Computed values

## WPO5 (P212121)
HSE06 results
maximum absolute local magnetic moment on W (atomic-sphere integration): 0.58 Bohr magnetons

## CrAg3Se4 (P-43m)
PET-OMat-S (machine-learned potential) results
B0: 19 GPa

## LaH2Cl (R-3m)
HSE06+D3 results
calculated band-gap energy: 3.2 eV

## NaPdO6Br (P312)
LDA results
lowest zone-center optical phonon frequency (negative if imaginary): 179.0 1/cm
average electronic part of the relative permittivity: 5.791
long-wavelength index of refraction (isotropic average): 2.406

## Cs2PaOCl5 (I4mm)
r2SCAN+rVV10 results
mh (∥ ab): 14 m_0
effective hole mass along the crystallographic c axis: 5.1 m_0

## La7Zn (Fm-3m)
r2SCAN results
E_f: 0.0 eV/atom

## Hg3BeS4 (I-42m), electron transport
HSE06 with spin–orbit coupling results
Seebeck coefficient S at T = 900 K and doping concentration 1e+18 cm⁻³: -395 μV K⁻¹
Seebeck coefficient S at T = 900 K and doping concentration 1e+19 cm⁻³: -208 μV K⁻¹
Seebeck coefficient S at T = 900 K and doping concentration 1e+20 cm⁻³: -74 μV K⁻¹

## La2MnSi2 (C2/m)
r2SCAN results
(ρλ)_max (worst transport axis): 721 ×10⁻¹⁶ Ω m²

## W2SiGe (Pmmm), on the lattice of Ti2SiGe
PET-OMAD-S (machine-learned potential) results
remark: without LO-TO splitting
maximum zone-center phonon frequency (no LO-TO splitting): 298 1/cm

## CdGaON (Pca21)
r2SCAN with spin–orbit coupling results
remark: The undoped crystal's own electrons and holes change the coefficient by 10 μV/K or more up to 10¹⁸ per cm³ at 900 K, and the second set's often at heavier doping and lower temperature too. Those values hang on the gap, and on giving electrons and holes the same relaxation time. r2SCAN usually makes a gap too narrow. HSE06 gives these bands a gap of 1.64 eV
ni(600 K): 8.3e+15 cm^-3
ni(900 K): 2.7e+17 cm^-3

## Ba2(CN2)Br2 (C2/m)
r2SCAN with spin–orbit coupling results
r2SCAN band gap with spin-orbit coupling: 4.38 eV

## MnFe4PtNi4 (P4mm)
SevenNet-l3i5 (machine-learned potential) results
remark: doubtful: it relaxed to a cell whose proportions differ from the given one's by over 8%
VRH shear modulus G: 88.02 GPa
polycrystalline Young's modulus (Hill): 236.5 GPa
C11: 367.4 GPa
C12: 182.6 GPa
C13: 224.8 GPa
C33: 275.6 GPa

## CaAl2Ga2O7 (C2/c), random mixed crystal
HSE06 results
calculated band-gap energy: 5.1 eV

## EuLaZnIn (Imm2)
HSE06 results
magnetic moment per atom: 1.8 μB/atom

## Ba3CaLa2Cu6O13 (Cm)
r2SCAN results
Neel temperature: 196 K
mean-field ordering temperature: 353 K
Curie-Weiss temperature θCW: -303 K
magnon energy bandwidth: 420 meV
maximum magnon propagation speed: 110 km s⁻¹
smallest spin wave velocity: 23 km s⁻¹

## TiNiAg (I4mm)
r2SCAN results
lowest zone-center optical phonon frequency (negative if imaginary): 158.6 1/cm

## MgCuGa (Amm2)
r2SCAN results
atomic volume: 16 Å^3/atom

## aluminium vanadate (F-43m), -1% biaxial strain in the (001) plane
PBEsol results
lowest zone-center optical phonon frequency (negative if imaginary): -44.29 1/cm

## Ca2Pd2In3 (C2/m)
r2SCAN results
shortest Pd–In bond length: 2.74 angstrom
shortest Ca–Pd bond length: 2.94 angstrom

## Si(111) covered by ReSi
r2SCAN results
interfacial energy σ: 0.809 J m⁻²

## La4Pt2Au (I41/amd)
r2SCAN results
width of the hyperbolic frequency range: 0.00 eV
average imaginary part of the interband relative permittivity (800–2500 nm): 43

## ZrTi2PtSi4 (Pm)
AM05 results
remark: doubtful: it includes the strain energy of another functional's geometry
E_f: -0.7 eV/atom

## BaLaCuSe3 (Pnma)
r2SCAN+rVV10 results
rms displacement of Ba along the a axis at 298 K: 0.123 angstrom
rms vibrational amplitude of Ba in the b direction at 298 K: 0.090 angstrom
u_rms,∥c(Ba, 298 K): 0.104 angstrom
rms displacement of La along the a axis at 298 K: 0.086 angstrom
rms vibrational amplitude of La in the b direction at 298 K: 0.082 angstrom
u_rms,∥c(La, 298 K): 0.106 angstrom

## lanthanum arsenate (I41/amd)
r2SCAN results
B0: 117 GPa